r2SCAN+rVV10 gives BaGd2Te4 (Pnma, No. 62) (600 K) a frequency ω at which the normalized cumulative κ_L of 100 nm grains reaches 50% of 34 1/cm and a frequency ω at which the normalized cumulative κ_L of 100 nm grains reaches 90% of 86 1/cm.
PBEsol gives Ga2S2Te (I41md, No. 109) (-3% strain applied along the [100] axis) a low-frequency dielectric constant of 9.7.
r2SCAN gives CCoY (P42/mmc, No. 131) a relative change in cell parameter a (%) for a relative volume change of 1% of 0.28 and a percent change in lattice parameter c per 1% change in volume of 0.44.
an estimate of Ce³⁺'s light (r2SCAN+U ΔSCF and a learned potential's force constants, scaled to measurement) predicts that Ca3Cs4I10 (I4/mmm, No. 139) has an estimated photon energy of 5d → 4f emission from trivalent cerium of 2.96 eV.
HISS predicts that neutral V_Mn in AsMnNb (P-62m, No. 189) (periodic cell with 27 atoms) (remark: not the ground state) has a near-Fermi-level density of states (DOS, window half-width ≈ 0.4 eV) of 0.329 states/eV per atom, an electron spin polarization in an energy window around E_F of 20.33 %, a total magnetization of the cell of 30.17 μ_B and a highest spin magnetic moment among all atomic sites of 4.061 μ_B.
r2SCAN gives Na2DyIO6 (P21/c) an E_form of -1.85 eV/atom.
r2SCAN predicts that Sn3Sr2Zn (P63/mmc, No. 194) has a principal EFG component V_zz at the Sr site of 1.45 ×10²¹ V/m², an electric field gradient asymmetry η at the strontium nucleus of 0.00, a Sr quadrupolar coupling magnitude of 10.7 MHz, a max. NQR freq. (Sr) of 1.78 MHz, a principal EFG component V_zz at the Zn site of 9.42 ×10²¹ V/m² and an electric field gradient asymmetry η at the zinc nucleus of 0.00.
r2SCAN predicts that Cu2NiS8Ti3 (R-3m, No. 166) has a maximum sphere-projected spin moment of 1.28 μ_B.
r2SCAN+rVV10 gives C19H19NO (Cc, No. 9) a shortest C–H distance of 1.08 angstrom, a shortest C–N distance of 1.33 angstrom, a shortest C–O distance of 1.37 angstrom and a shortest C–C distance of 1.39 angstrom.
r2SCAN+rVV10 gives Br4GaK2Tl (P2/m, No. 10) a principal EFG component V_zz at the Tl site of -0.98 ×10²¹ V/m², an electric field gradient asymmetry η at the thallium nucleus of 0.09, a principal EFG component V_zz at the Ga site of 0.141 ×10²¹ V/m², an electric field gradient asymmetry η at the gallium nucleus of 0.25, a Ga quadrupolar coupling magnitude of 0.583 MHz and a max. NQR freq. (Ga) of 0.294 MHz.
r2SCAN predicts that EuNaO8S2 (P21/m, No. 11) has an O 2p electron count per atom (filled states) of 4.8 and an occupied O 2p band centre relative to the VBM of -2.86 eV.
HSE06 with spin–orbit coupling gives a Ge/Zn0.125Mg0.875S0.875Se0.125 heterostructure on a (110) Ge substrate a VBO (Ge − Zn0.125Mg0.875S0.875Se0.125) of 2.935 eV, a calculated band gap E_g of Ge of 0.716 eV and a calculated band gap E_g of Zn0.125Mg0.875S0.875Se0.125 of 4.015 eV.